{"formula": "LiMoO2", "sg": "R-3m", "xc": "a symmetry test for polarity (on r2SCAN+U's structure)", "ideal polarisation reversal field [MV/cm]": 0}